Computed values

Within r2SCAN+SOC, monoclinic Sr5P8 (space group C2/m, No. 12) is found to have an E_g (r2SCAN+SOC) of 1.44 eV.

Within DFT-r2SCAN, orthorhombic Y3NS3 (space group Pnma, No. 62) is found to have a ΔE_hull of 9 meV/atom, an E_coh per atom of 6.01 eV per atom and a mass density of 4.25 g/cm3.

Within DFT-r2SCAN, Hf4IrPd3 (space group Pm) is found to have a closest Hf–Ir contact distance of 2.69 Å and a closest Hf–Pd contact distance of 2.71 Å.

Within DFT-r2SCAN, monoclinic Ba5Au (space group Cm, No. 8) is found to have a density of states at the Fermi energy including spin-orbit interaction of 0.58 per eV per atom.

orthorhombic La2ThS5 (space group Pnma, No. 62) was studied in DFT-HSE06, where its calculated electronic band gap equals 2.26 eV.

Within DFT-HSE06, wurtz-kesterite Li2CoSnS4 is found to have a calculated electronic band gap of 3.03 eV. In experiments on it, the band gap is 2.42 eV (monoclinic).

tetragonal barium ditelluride (space group I4/mcm, No. 140) was studied in r2SCAN+rVV10 and r2SCAN, where its frequency of the strongest Raman-active phonon equals 174 cm^-1, its percentage share of the strongest Raman line in the spectrum's area equals 70, its scattering efficiency of the most intense Raman band equals 21000 ×10⁻⁹ per cm per sr, its total Raman scattering efficiency equals 30000 ×10⁻⁹ per cm per sr and its isotropic average of the electronic dielectric tensor equals 7.51.

monoclinic Sn2SiSe4 (space group P21/m, No. 11) was studied in DFT-HSE06, where its calculated electronic band gap equals 1.33 eV.